DFT results

r²SCAN gives Nb2Ni4Al3Ge3 (space group No. 139) a volume of the unit cell of 322.0 Å³, a number of formula units Z of 2 and a volume per atom of 13.41 Å³.
r²SCAN predicts that LaCuSi2 (space group No. 63) has a unit-cell volume of 299.8 Å³, a number of atoms in the cell of 16 and a volume per atom of 18.74 Å³.
HSE06 predicts that La2ZnO4 (space group No. 138) has a unit-cell volume (Z = 4) of 393.7 Å³ and a volume per atom of 14.06 Å³.
r2SCAN+rVV10 gives Ca3In2Ge (space group Cmmm) a volume of the conventional unit cell (12 atoms) of 315.3 Å³.
r2SCAN+rVV10 predicts that CsTmCoS3 (space group Cmcm) has a unit cell volume (24 atoms) of 614.2 Å³.
AM05 predicts that NaYSSe (space group R3m) has a volume of the conventional unit cell (hexagonal axes, 12 atoms) of 285.8 Å³ and a volume per atom of 23.82 Å³.
r²SCAN predicts that ordered Mg0.5Cd0.5Se0.25Te0.75 (space group No. 5) has a conventional cell volume (16 atoms) of 521.8 Å³.
HSE06 gives Y4NS3 (space group No. 65) a conventional cell volume (Z = 2) of 309.6 Å³.
r²SCAN predicts that BaSrMg5Cu5 (space group No. 47) has a unit-cell volume (12 atoms) of 256.9 Å³.
vdW-DF-cx gives KLiHgF6 (space group No. 149) a unit cell volume (Z = 1) of 150.7 Å³.
MACE-MPA-0 (machine-learned potential) predicts that Mg2Pd (space group No. 180) has a volume of the conventional unit cell of 347.3 Å³, a number of atoms in the cell of 18 and a volume per atom of 19.30 Å³.
PBE gives LiBeBi (space group No. 129) a unit cell volume (Z = 2) of 115.2 Å³.